r2SCAN meta-GGA run on SrCu₂F₆ (space group C2/c) finished: maximum magnetic moment on an individual atom = 0.74 Bohr magnetons, magnetic polarization J = 0.00 T, ferromagnetic stabilization energy relative to the lowest competing magnetic order = -38 meV per magnetic atom
r2SCAN meta-GGA run on Ti₁₀CrSb₅ (space group I422) finished: maximum magnetic moment on an individual atom = 2.60 Bohr magnetons, magnetic polarization J = 0.00 T, abs((N_↑ − N_↓)/(N_↑ + N_↓)) at EF = 0.00 %, ferromagnetic stabilization energy relative to the lowest competing magnetic order = -52 meV per magnetic atom
r2SCAN+rVV10 run on Mn₂CrSbS₆ (space group P1) (remark: the magnetic order is undecided) finished: maximum magnetic moment on an individual atom = 4.30 Bohr magnetons, magnetic polarization J = 0.53 T, abs((N_↑ − N_↓)/(N_↑ + N_↓)) at EF = 100 %, ferromagnetic stabilization energy relative to the lowest competing magnetic order = -4 meV per magnetic atom
r2SCAN meta-GGA run on Fe₃GaN (space group R-3m) finished: maximum magnetic moment on an individual atom = 2.22 Bohr magnetons, magnetic polarization J = 0.00 T, abs((N_↑ − N_↓)/(N_↑ + N_↓)) at EF = 0.00 %, ferromagnetic stabilization energy relative to the lowest competing magnetic order = -14 meV per magnetic atom
HSE06 hybrid DFT run on PrVO3 (space group Pnma) (remark: 4f moments left out) finished: maximum magnetic moment on an individual atom = 1.49 Bohr magnetons, magnetic polarization J = 0.00 T, ferromagnetic stabilization energy relative to the lowest competing magnetic order = -23 meV per magnetic atom
r2SCAN meta-GGA run on PdAlO₄ (space group I4₁md) finished: maximum magnetic moment on an individual atom = 0.20 Bohr magnetons, magnetic polarization J = 0.20 T, abs((N_↑ − N_↓)/(N_↑ + N_↓)) at EF = 100 %, ferromagnetic stabilization energy relative to the lowest competing magnetic order = 45 meV per magnetic atom
r2SCAN meta-GGA run on LaY₂Mg₂ (space group I4/mmm) (remark: the magnetic order is undecided) finished: maximum magnetic moment on an individual atom = 0.23 Bohr magnetons, magnetic polarization J = 0.05 T, abs((N_↑ − N_↓)/(N_↑ + N_↓)) at EF = 7 %
HSE06 hybrid DFT run on Li₄Mn(BO₃)₂ (space group Pnnm) finished: maximum magnetic moment on an individual atom = 4.31 Bohr magnetons, magnetic polarization J = 0.00 T, ferromagnetic stabilization energy relative to the lowest competing magnetic order = -1 meV per magnetic atom